First-principles data

Task: estimate the r2SCAN meta-GGA result for Th2S3-type Ti$_{2}$O$_{3}$.
Answer: conventional cell volume 180.0 Å³ and number of atoms in the cell 20

Q: What does r2SCAN meta-GGA give for Zn2HgBiI3 (space group Pm)?
A: The conventional cell volume (Z = 1) is 278.4 Å³.

Task: estimate the r2SCAN meta-GGA result for MgCa$_{2}$TeS$_{2}$ (space group Immm, No. 71).
Answer: conventional cell volume (12 atoms) 290.1 Å³

Q: What does r2SCAN meta-GGA give for ordered GaP$_{0.75}$Sb$_{0.25}$ (space group I$\bar{4}$2m, No. 121)?
A: The conventional cell volume is 354.0 Å³ and the number of atoms in the cell is 16.

Q: What does r2SCAN+D3(BJ)-ATM give for MgCa$_{2}$N$_{2}$ (space group C2/m, No. 12)?
A: The conventional cell volume is 341.6 Å³ and the number of atoms in the cell is 20.

Task: estimate the HSE06 hybrid DFT result for Cu2CdSnSSe3 (space group Cm).
Answer: conventional cell volume 383.5 Å³, number of formula units Z 2 and volume per atom 23.97 Å³

Task: estimate the PET-OMat-S (machine-learned potential) result for SnMn$_{3}$ (space group Fm$\bar{3}$m, No. 225) (remark: not the ground state).
Answer: conventional cell volume (16 atoms) 220.3 Å³

Q: What does GFN1-xTB (tight binding) give for ordered Hf$_{0.125}$Ti$_{0.875}$S (space group P$\bar{6}$m2, No. 187)?
A: The conventional cell volume is 262.1 Å³ and the number of atoms in the cell is 16.

Task: estimate the r2SCAN meta-GGA result for PdRh$_{3}$ (space group I4/mmm, No. 139).
Answer: conventional cell volume 112.4 Å³ and number of atoms in the cell 8

Q: What does HSE06 hybrid DFT give for LaSiBO$_{5}$ (space group Pc, No. 7)?
A: The conventional cell volume (Z = 2) is 189.0 Å³.

Task: estimate the r2SCAN meta-GGA result for Ag$_{2}$Sc$_{2}$Y (space group Cmcm, No. 63).
Answer: conventional cell volume (Z = 4) 450.2 Å³

Q: What does r2SCAN+rVV10 give for AlTiSe3 (space group Cmc21)?
A: The conventional cell volume (140 atoms) is 3073 Å³.